Task: estimate the r²SCAN result for Pd<sub>3</sub>AuSn<sub>2</sub>Sb<sub>6</sub> (space group R-3).
Answer: elastic constant (C15) 3.3 GPa

Q: What does r²SCAN give for CaLu2O4 (space group Pnma)?
A: The elastic constant (C44) is 78.1 GPa, the elastic constant (C55) is 66.0 GPa and the elastic constant (C66) is 58.8 GPa.

Q: What does r²SCAN give for AgTi<sub>4</sub>S<sub>8</sub> (space group C2/m)?
A: The elastic constant (C44) is 10.0 GPa, the elastic constant (C55) is 9.5 GPa, the elastic constant (C66) is 54.0 GPa, the elastic constant (C15) is 0.8 GPa, the elastic constant (C25) is -1.8 GPa and the elastic constant (C35) is -0.7 GPa.

Task: estimate the r²SCAN result for Mg4Pt2Ag (space group R-3m).
Answer: elastic constant (C11) 142 GPa, elastic constant (C12) 73.2 GPa, elastic constant (C13) 59.2 GPa, elastic constant (C33) 131 GPa, elastic constant (C44) 33.4 GPa and elastic constant (C14) -0.9 GPa

Q: What does r²SCAN give for YCrO<sub>4</sub>F (space group C2/m)?
A: The elastic constant (C46) is -0.7 GPa.

Q: What does r²SCAN give for Ca<sub>3</sub>Al<sub>2</sub>N<sub>4</sub> (space group C2/c)?
A: The elastic constant (C46) is 23.6 GPa.

Q: What does r²SCAN give for RbHoO<sub>2</sub> (space group R-3m)?
A: The elastic constant (C11) is 204 GPa, the elastic constant (C12) is 56.0 GPa, the elastic constant (C13) is 37.1 GPa, the elastic constant (C33) is 163 GPa, the elastic constant (C44) is 35.2 GPa and the elastic constant (C14) is 6.9 GPa.

Task: estimate the r2SCAN+U and HSE06 result for Ba<sub>4</sub>Mn<sub>3</sub>O<sub>7</sub>(BO<sub>3</sub>) (space group Amm2).
Answer: elastic constant (C11) 228 GPa, elastic constant (C12) 77.7 GPa, elastic constant (C13) 88.3 GPa, elastic constant (C22) 165 GPa, elastic constant (C23) 74.9 GPa and elastic constant (C33) 200 GPa